| Crystal | Symmetry | Theory | Result |
|---|---|---|---|
| ordered GeS₀.₅Se₁.₅ | #8 | r2SCAN+D3(BJ) | cell volume V (12 atoms) 342.1 Å³ |
| chalcopyrite MgSiAs2 | I-42d | HSE06 hybrid DFT | unit cell volume (Z = 4) 374.6 Å³ |
| Cs₄MnO₄ | #82 | r2SCAN+U | unit cell volume 454.0 Å³; number of atoms in the cell 18 |
| MgZn₂O₃ | #71 | DFT-LDA | cell volume V 122.1 Å³; number of atoms in the cell 12 |
| GeSi2N4 | Cc | PET-OMAD-S (machine-learned potential) | unit cell volume 284.5 Å³; number of atoms in the cell 28 |
| BaSrMg₅Ag₅ | #47 | PET-OMat-S (machine-learned potential) | cell volume (12 atoms) 296.0 Å³; volume per atom 24.66 Å³ |
| hexagonal Laves phase TaCr₂ | - | r2SCAN meta-GGA | cell volume V (Z = 4) 164.2 Å³; volume per atom 13.68 Å³ |
| Re₂SbS₂ | #11 | DFT (PBEsol) | unit cell volume (10 atoms) 180.4 Å³; volume per atom 18.04 Å³ |
| NiMo₂O₇ | #14 | r2SCAN+U+rVV10 | volume of the conventional unit cell (Z = 4) 468.4 Å³; volume per atom 11.71 Å³ |
| Cs₂CdSnSe₄ | #15 | r2SCAN+rVV10 | volume of the unit cell 2265 Å³; number of formula units Z 8 |
| HfZr2TiO8 | P-4m2 | r2SCAN meta-GGA | cell volume 130.7 Å³; number of atoms in the cell 12 |
| β-LiAl | #227 | r2SCAN meta-GGA | volume of the conventional unit cell (16 atoms) 255.2 Å³ |